First-principles data

Q: What does r2SCAN give for Pr3Pt4 (space group R-3)?
A: The unscreened Drude plasma frequency ħω_p is 2.60 eV, the lowest bare plasma energy over all polarisations is 2.24 eV, the position of the lowest plasmon resonance is 11.76 eV, the solar absorptance at zero transmittance is 45 %, the daylight transmission at 10 nm thickness is 24 % and the hyperbolic spectral bandwidth Δ(ħω) is 0.00 eV.

Task: estimate the r2SCAN result for Y4Pt3Cu (space group Pm).
Answer: unscreened Drude plasma frequency ħω_p 3.43 eV, lowest bare plasma energy over all polarisations 2.80 eV, position of the lowest plasmon resonance 12.47 eV, plasmonic FOM (−Re ε/Im ε) at 633 nm 0.17, solar absorptance at zero transmittance 43 % and daylight transmission at 10 nm thickness 36 %

Task: estimate the r2SCAN result for Zr2Pd3Au3 (space group R32).
Answer: unscreened Drude plasma frequency ħω_p 3.99 eV, position of the lowest plasmon resonance 0.88 eV, above-plasmon transparency window width 0.00 eV, solar absorptance at zero transmittance 50 %, daylight transmission at 10 nm thickness 16 % and hyperbolic spectral bandwidth Δ(ħω) 0.00 eV

Task: estimate the r2SCAN result for ZnMgCa2N (space group P4/mmm).
Answer: unscreened Drude plasma frequency ħω_p 3.24 eV, position of the lowest plasmon resonance 9.31 eV, solar absorptance at zero transmittance 47 %, daylight transmission at 10 nm thickness 64 % and average interband dielectric loss factor ε″ over the 800–2500 nm band 22

Task: estimate the r2SCAN result for PdRh2Si2 (space group P4/mbm).
Answer: unscreened Drude plasma frequency ħω_p 4.60 eV, lowest bare plasma energy over all polarisations 4.07 eV, position of the lowest plasmon resonance 21.01 eV, plasmonic FOM (−Re ε/Im ε) at 633 nm 0.36, solar absorptance at zero transmittance 45 % and daylight transmission at 10 nm thickness 43 %

Q: What does r2SCAN+rVV10 give for Bi2Mg5 (space group C2/c)?
A: The unscreened Drude plasma frequency ħω_p is 3.67 eV, the lowest bare plasma energy over all polarisations is 2.52 eV, the position of the lowest plasmon resonance is 12.77 eV, the plasmonic FOM (−Re ε/Im ε) at 633 nm is 0.25, the solar absorptance at zero transmittance is 33 % and the daylight transmission at 10 nm thickness is 16 %.

Task: estimate the r2SCAN result for Sc2PtAg (space group Fm-3m).
Answer: unscreened Drude plasma frequency ħω_p 5.26 eV, position of the lowest plasmon resonance 11.94 eV, plasmonic FOM (−Re ε/Im ε) at 633 nm 0.39, solar absorptance at zero transmittance 41 %, daylight transmission at 10 nm thickness 58 % and average interband dielectric loss factor ε″ over the 800–2500 nm band 29

Q: What does r2SCAN give for AmP (space group Fm-3m)?
A: The unscreened Drude plasma frequency ħω_p is 3.06 eV, the position of the lowest plasmon resonance is 12.34 eV, the solar absorptance at zero transmittance is 63 %, the daylight transmission at 10 nm thickness is 51 % and the average interband dielectric loss factor ε″ over the 800–2500 nm band is 10.

Q: What does r2SCAN+rVV10 give for ZnCa2Sb (space group Amm2)?
A: The unscreened Drude plasma frequency ħω_p is 2.59 eV, the lowest bare plasma energy over all polarisations is 1.03 eV, the position of the lowest plasmon resonance is 12.50 eV, the solar absorptance at zero transmittance is 57 %, the daylight transmission at 10 nm thickness is 28 % and the hyperbolic spectral bandwidth Δ(ħω) is 0.88 eV.

Task: estimate the r2SCAN result for Zr2CTe (space group R3m).
Answer: unscreened Drude plasma frequency ħω_p 2.70 eV, lowest bare plasma energy over all polarisations 2.27 eV, position of the lowest plasmon resonance 18.67 eV, solar absorptance at zero transmittance 53 %, daylight transmission at 10 nm thickness 34 % and hyperbolic spectral bandwidth Δ(ħω) 0.00 eV

Task: estimate the r2SCAN result for B2 HgMn.
Answer: unscreened Drude plasma frequency ħω_p 5.83 eV, position of the lowest plasmon resonance 11.46 eV, plasmonic FOM (−Re ε/Im ε) at 633 nm 0.32, solar absorptance at zero transmittance 37 %, daylight transmission at 10 nm thickness 39 % and average interband dielectric loss factor ε″ over the 800–2500 nm band 32

Q: What does r2SCAN give for Ni4TbSi (space group Cmmm)?
A: The unscreened Drude plasma frequency ħω_p is 4.42 eV, the lowest bare plasma energy over all polarisations is 3.84 eV, the position of the lowest plasmon resonance is 16.74 eV, the plasmonic FOM (−Re ε/Im ε) at 633 nm is 0.44, the solar absorptance at zero transmittance is 34 % and the daylight transmission at 10 nm thickness is 28 %.